Calculated properties

r2SCAN with HSE06 band edges predicts that a phosphorus monovacancy (V_P) in magnesium phosphide Mg3P2 in Ia-3 (site 8a at 0 0 0) has a zero-phonon line (ZPL) for electron capture at q = +2 of 1.52 eV, an E_rel (e⁻ capture at q = +2) of 0.51 eV, a ⟨ħω⟩ (e⁻ capture, initial q = +2) of 26 meV, a lower limit of the Huang-Rhys parameter for electron capture at q = +2 of 19.5, a classical ΔEb for nonradiative electron capture at charge +2 of 0.49 eV and an emission maximum assuming radiative electron capture by a center of charge +2 of 1.01 eV. DFT (r2SCAN) gives Ba2ScHO3 in I4mm a magnitude of e²qQ/h at the H site of 0.0094 MHz and a highest ν_NQR(H) of 0.007 MHz. hybrid DFT (HSE06) predicts that the magnesium cadmium sulfide MgCd4S5 in I-4 has an electronic dielectric constant of 4.81, an optical index n of 2.19, a birefringence Δn of 0.001, a below-gap reflectance of 0.140 and an electronic polarisability of 32.7 Å³ per formula unit. r2SCAN and r2SCAN+rVV10 predicts that ordered Ba0.8Sr0.2Te in I4/mmm has a largest ωLO among the polar modes of 151 cm⁻¹. r2SCAN+rVV10 gives a neutral nitrogen monovacancy (V_N) in hexagonal antiperovskite Ba3SbN (N-rich) an E_f of 2.8 eV. r2SCAN + SOC predicts that RbYSeS in P63mc has a valence-band spin splitting Δv of 0.00 meV and a conduction-electron spin splitting of 0.00 meV. r2SCAN+rVV10 gives Cu(111) on BaO(001) (rock salt structure) (remark: this method failed a lab check: a work of adhesion's change between two substrates) an interfacial work of separation of 0.81 J m⁻², a Wad (capped at 2γ_metal) of 0.81 J m⁻² and a contact angle of 124 deg. r2SCAN+DMFT at 600 K with a fixed double counting gives the magnesium iron germanide MgFeGe in P4/nmm (double counting: fixed, bands: r2scan, kelvin: 600) a magnetic-ion character at the poorer band edge in DMFT, set to 0 if gapless or if a wide band determines the gap of 0.00 %. DFT (r2SCAN) gives intermetallic AcGa in Cmcm a computed E_gap with SO coupling of 0.00 eV. PBEsol+D3(BJ) predicts that GaAl2NP2 in Imm2 (at 1.5 GPa) has a computed Eg^dir of 0.465 eV. DFT (r2SCAN) predicts that intermetallic ScMgRuCu in F-43m has a Bader volume averaged over Sc sites of 10.5 Å³, a Bader volume averaged over Mg sites of 5.5 Å³, a Bader volume averaged over Ru sites of 27.3 Å³ and a Bader volume averaged over Cu sites of 19.5 Å³. r2SCAN+rVV10 gives the (100) surface of C10H20CaN2O8S2 in P-1 (ending in O over H (out of OH), half a plane of H, S, C, H, O (out of OH), 2 H, O, C and H) an outward shift δz of outer O atoms with respect to mid-slab of -0.09 angstrom. DFT (r2SCAN) gives Sr2InRuO6 in C2/m a stiffness matrix element C44 of 37.5 GPa, a stiffness matrix element C55 of 81.2 GPa, a stiffness matrix element C66 of 37.5 GPa, a stiffness matrix element C15 of 1.7 GPa, a stiffness matrix element C25 of -14.1 GPa and a stiffness matrix element C35 of -12.5 GPa. r2SCAN+D3 gives non-crystalline Ge27Ga15Si7Se51 (remark: a learned potential made the glass) a per-atom formation energy of -0.281 eV per atom. vdW-DF2 predicts that LiPS in P21/m has a mean atomic volume of 20 Å³ per atom. v2-sregTM gives intermetallic Co2Ag3Al2 in C2/m a computed energy gap of 0.0 eV. DFT (r2SCAN) predicts that K3Pd2O4 in Cmcm has a D_calc of 4.12 g/cm^3. DFT (r2SCAN) predicts that ScZnGa6 in Cmmm has a 400–700 nm absorption cross section per volume of a sphere in water in the small-particle limit of 7.6 μm²/μm³ and a 700–1350 nm absorption cross section per volume of a sphere in water in the small-particle limit of 2.0 μm²/μm³. DFT (r2SCAN) predicts that intermetallic Y5ZrAg4 in P4/mmm has a zz component of the Zr electric-field-gradient tensor in its principal axis system of 3.46 ×10²¹ V/m², an EFG asymmetry parameter η at the Zr site of 0.00, a magnitude of e²qQ/h at the Zr site of 14.7 MHz and a highest ν_NQR(Zr) of 4.42 MHz. r2SCAN+U+rVV10 gives the rubidium manganese bromide RbMnBr3 in P63/mmc (remark: has imaginary modes) a wavenumber of the most imaginary phonon mode of -13 cm⁻¹ and a frequency of the highest phonon mode of 230 cm⁻¹. r2SCAN+rVV10 predicts that V3Sb (111) [Pm-3n]/ZrTe2 (0001) [P-3m1] has an interfacial work of separation of 1.97 J m⁻², a minimum atom–atom distance between film and substrate of 2.64 angstrom and a work function of V3Sb minus that of ZrTe2 of -1.09 eV. DFT (r2SCAN) predicts that the ordered CuAlSe1.5S0.5 (20-1) surface in C2 (outermost layer Se, subsurface Al, from the bulk band edges) has a surface electron affinity of 3.7 eV. DFT (r2SCAN) predicts that the scandium zirconium selenide Sc2ZrSe4 in C2/m has a L* (CIELAB colour) of 53, an a* value of 3, a CIE b* of -11 and a chroma (C*ab) of 11. DFT (r2SCAN) gives Y3Pt4Ge6 in P21/m a plasma energy ħω_p of 3.76 eV, a root-mean-square Fermi velocity of 5.41 ×10⁵ m/s, a figure of merit ρ0λ of 20.2 ×10⁻¹⁶ Ω m², an ωp,min of 2.45 eV, a highest plasma frequency ωp in any direction of 5.04 eV and a resistivity–mean free path product along the best axis of 11.9 ×10⁻¹⁶ Ω m².